Calculated properties

When Cu2CdSnTe2S2 in Fmm2 is calculated with PET-OMat-S (machine-learned potential), the speed of sound (shear waves, polycrystal) is 1.929 km s⁻¹ and the Debye temperature Θ$_{D}$ from the average sound velocity is 216.9 K.

When CrNiIr$_{2}$ in I4/mmm is calculated with r²SCAN, the interband ε$_{2}$ at 3 eV is 26 and the interband ε$_{2}$ at 5 eV is 6.4.

When TlIn$_{2}$TiBr$_{6}$ in P$\bar{1}$ is calculated with r2SCAN+U+rVV10, the E$_{hull}$ is 39 meV per atom, the crystal density is 4.83 g/cc and the formation energy per atom including spin-orbit coupling is -1.004 eV per atom.

When O3-NaVS$_{2}$ is calculated with HSE, the calculated direct gap E$_{g}$^dir is 1.42 eV.

We ran r2SCAN+U on Na2Mn(CO3)(PO4) in P21/m and found that its EFG V$_{zz}$ (Na) is -1.05 ×10²¹ V/m², its Na quadrupolar asymmetry parameter η$_{Q}$ is 0.79, its magnitude of the Na quadrupole coupling constant is 2.65 MHz, its highest Na NQR frequency is 1.45 MHz, its EFG V$_{zz}$ (Mn) is 4.04 ×10²¹ V/m² and its Mn quadrupolar asymmetry parameter η$_{Q}$ is 0.03.

We ran HSE06 with spin-orbit coupling on K6Hg3PbSn2 in Cmcm and found that its calculated bandgap energy is 0.48 eV.

When V$_{3}$FeAl$_{2}$C$_{2}$ in P3m1 (-2% isotropic strain within the (0001) plane) is calculated with r²SCAN, the total magnetic moment per atom is 0.23 μB per atom.

When MgPt$_{7}$Si$_{2}$ in I4/mmm is calculated with r²SCAN, the R(450 nm) is 57 %, the R(550 nm) is 61 %, the R(633 nm) is 59 % and the R(650 nm) is 60 %.

When SrGaSn in P$\bar{6}$m2 is calculated with r²SCAN, the magnitude of the Ga quadrupole coupling constant is 4.13 MHz, the highest Ga NQR frequency is 2.07 MHz, the EFG V$_{zz}$ (Sn) is -10.3 ×10²¹ V/m² and the Sn quadrupolar asymmetry parameter η$_{Q}$ is 0.00.

We ran r²SCAN on CsPH in C2/m (constrained to the CsAsH lattice) and found that its bulk modulus is 8 GPa.

We ran r2SCAN+U on Na$_{2}$CaVO(PO$_{4}$)$_{2}$ in Pnma and found that its E$_{hull}$ is 0.0 meV per atom and its crystal density is 3.29 g/cc.

When CaNi$_{2}$Sn$_{2}$ in C2/m is calculated with r²SCAN, the magnitude of the Ni quadrupole coupling constant is 7.99 MHz, the highest Ni NQR frequency is 4.13 MHz, the EFG V$_{zz}$ (Sn) is 17.9 ×10²¹ V/m² and the Sn quadrupolar asymmetry parameter η$_{Q}$ is 0.56.

When Y$_{3}$Au$_{3}$Al$_{8}$ in C2/m is calculated with r²SCAN, the elastic stiffness C11 is 195 GPa, the elastic stiffness C12 is 64.8 GPa, the elastic stiffness C13 is 42.8 GPa, the elastic stiffness C22 is 171 GPa, the elastic stiffness C23 is 80.7 GPa and the elastic stiffness C33 is 152 GPa.

When Ba$_{2}$AuSn$_{3}$ in Fmmm is calculated with r²SCAN, the mean Bader basin volume V$_{Bader}$ of Ba is 30.1 Å3, the mean Bader basin volume V$_{Bader}$ of Au is 34.0 Å3 and the mean Bader basin volume V$_{Bader}$ of Sn is 36.2 Å3.

We ran r²SCAN on SrPt$_{2}$Si in P6$_{2}$22 and found that its plasma energy ħω_p along a is 2.8 eV and its Drude plasma energy ħω_p in the c direction is 2.7 eV.

When the (110) surface of Sc4AgCu in P4/mmm (4.6 Å film) is calculated with GGA-PBEsol, the workfunction is 3.19 eV.

We ran r²SCAN on Zn$_{2}$GeTe$_{4}$ in I$\bar{4}$2m (+0.75% [100] uniaxial strain) and found that its lowest ω$_{opt}$(Γ) (< 0 if imaginary) is 56.66 cm-1.

When Zr$_{2}$RhGa in P2$_{1}$/m is calculated with r²SCAN, the 4d orbital population per Zr atom (occupied states) is 2.9, the Zr 4d-band center vs. E$_{F}$ (occupied states) is -2.14 eV, the 4d orbital population per Rh atom (occupied states) is 8.2, the Rh 4d-band center vs. E$_{F}$ (occupied states) is -3.14 eV, the 4s orbital population per Ga atom (occupied states) is 1.2 and the Ga 4s-band center vs. E$_{F}$ (occupied states) is -6.66 eV.

When Co$_{3}$N in P6$_{3}$22 is calculated with r²SCAN, the average phonon frequency of the Co atoms is 203 cm-1 and the average phonon frequency of the N atoms is 529 cm-1.

When CaPbF6 in Fm-3m (at 4 GPa) is calculated with evGW0@PBEsol, the calculated lowest direct bandgap is 8.170 eV.

When the InAlAs$_{2}$(110)–Ta$_{2}$AlC interface is calculated with r2SCAN with HSE06 band edges (remark: this method failed its lab check), the E$_{c}$ − E$_{F}$ at the interface is 0.09 eV and the E$_{F}$ − E$_{v}$ at the interface is 1.27 eV.

We ran r2SCAN+rVV10 on Sn$_{2}$ZrS$_{4}$Te$_{2}$ in P$\bar{3}$m1 (-2.25% [11$\bar{2}$0] uniaxial strain) and found that its cell length a is 3.791 Å, its lattice parameter c is 18.91 Å, its crystal density is 5.099 g/cc, its mean nearest-neighbor separation is 2.656 Å, its shortest S–X distance (X in the first shell) is 2.583 Å and its distance from S to its farthest first-shell neighbor is 2.629 Å.

When Cu$_{4}$InGe in F$\bar{4}$3m is calculated with r²SCAN, the interband ε$_{2}$ at 3 eV is 10 and the interband ε$_{2}$ at 5 eV is 6.9.

We ran r²SCAN on TiRhSi in P$\bar{6}$2m and found that its 3d orbital population per Ti atom (occupied states) is 2.9, its Ti 3d-band center vs. E$_{F}$ (occupied states) is -2.15 eV, its 4d orbital population per Rh atom (occupied states) is 8.3, its Rh 4d-band center vs. E$_{F}$ (occupied states) is -3.47 eV, its 3p orbital population per Si atom (occupied states) is 3.0 and its Si 3p-band center vs. E$_{F}$ (occupied states) is -3.81 eV.

We ran r2SCAN+U on Fe$_{4}$Ru$_{2}$O$_{11}$ in Cc and found that its enthalpy of formation is -1.44 eV per atom.

We ran r²SCAN on Nd4Si2O7Se3 in I41/amd (at 300 K) and found that its κ$_{L}$ ∥ a (within one 100 nm grain) is 1.2 W/mK, its κ$_{L}$ along b in a single 100 nm grain is 1.2 W/mK and its grain-interior phonon thermal conductivity parallel to c at 100 nm grain size is 0.95 W/mK.

When a H interstitial defect in amorphous O$_{66.67}$Ge$_{33.33}$ is calculated with HSE (remark: this method missed its lab check; a learned potential made the glass; often inside a band), the σ[ε$_{vert}$(0→-1) − E$_{VBM}$] over sites is 0.15 eV.

When Os2TaAl in Fm-3m is calculated with RPA on RPBE's orbitals, for r2SCAN's lowest face, the surface energy in the random phase approximation is 3.44 J/m².

We ran r²SCAN on Nb$_{6}$MoIn in Pm$\bar{3}$ and found that its bulk modulus is 181 GPa.

When SrLaAgSi$_{3}$ in Fmmm is calculated with r²SCAN, the resistivity temperature coefficient α at 300 K is 0.36 % per K, the electrical resistivity at 77 K is 12 uOhm cm, the 8 nm wire resistivity at 300 K along the best of three axes is 74 uOhm cm, the current-weighted electron mean free path at 300 K is 3.7 nm, the Drude momentum relaxation time at 300 K is 7.7 fs and the electronic contribution to the thermal conductivity at 300 K (Wiedemann–Franz law) is 9.4 W/mK.

We ran PBEsol+DMFT on ScTiO in P4/nmm and found that its highest long-lived on-site d-electron moment in the paramagnetic (PM) phase is 0.214 μ_B, its maximum instantaneous local moment of a d shell is 1.649 μ_B and its mass enhancement m*/m is 1.196.

When CsMnO$_{4}$ in Pnma is calculated with r²SCAN, the mean polar LO phonon energy is 17 meV.